First-principles data

HfO2–ZrO2–SrO glass (51 mol% HfO2, 40 mol% ZrO2, 9 mol% SrO) | r2SCAN+rVV10 (remark: a learned potential made the glass) | harmonic heat capacity (500 K): 0.393 J/(g K) | harmonic heat capacity (600 K): 0.405 J/(g K)
Zr5Mg2O12 (P-1), V_O⁰, in the oxygen-rich limit | r2SCAN | formation energy: 6.48 eV
Hf2CaP3 (P-3m1) | r2SCAN | wavelength (dip in reflectance): 650 nm | reflectance (dip in reflectance): 25 %
ScAgS2 (P-3m1) | PBEsol (remark: doubtful) | static dielectric constant: 26.9
Cr2TmSi2 (I4/mmm) | r2SCAN | states at the Fermi level: 0.43 per eV per atom
AlCaAtO6 (P-31c) | r2SCAN shifted to the HSE06 gap | onset of direct absorption at 1 per μm: 3.34 eV | calculated onset above band gap: 0.32 eV | onset of direct absorption at 10 per μm: 3.57 eV | direct absorption at 589 nm: 0.00 per μm | efficiency of an ideal solar cell 0.5 μm thick by direct absorption: 1.9 %
C12H6N2O4Pb (Pmn2_1) | r2SCAN and r2SCAN+rVV10 (remark: signs depend on the cell's orientation) | Pockels coefficient (r33): -7.93 pm/V | Pockels coefficient (r23): 5.09 pm/V | Pockels coefficient (r42): 2.46 pm/V | Pockels coefficient (r13): 1.81 pm/V | Pockels coefficient (r51): 1.52 pm/V
zinc-blende boron arsenide, Ta_i migration, q=0, unpaired electrons: 1 | HSE06 (remark: this method missed its lab check) | migration barrier (in all three dimensions): 3.17 eV
Zn5Ga6 (C2/m) | r2SCAN | width of hyperbolic range: 0.00 eV | mean interband ε2 from 800 to 2500 nm: 72
GaAgSiSe4 (I-4) | PET-OMAD-S (machine-learned potential) | volume: 24.6 Å³ per atom
Pd3V (P6_3/mmc) | r2SCAN | density of states within about 0.2 eV of the Fermi level: 0.708 states/eV per atom | largest spin moment on one atom: 1.784 μB
ZnRhGe (I4/mmm) | r2SCAN | colour CIELAB (L*): 77 | colour CIELAB (a*): -2 | colour CIELAB (b*): 0.00 | colour CIELAB (C*): 2